Calculated properties

Q: What does HSE give for F on O's site in amorphous Al2SiO5 (remark: this method missed its lab check; a learned potential made the glass; HSE06 spreads holes too much in silica; only 2 of 6 sites gave a value)?
A: The site-to-site standard deviation of the vertical transition level (-1 → 0) relative to the valence band maximum is 0.42 eV.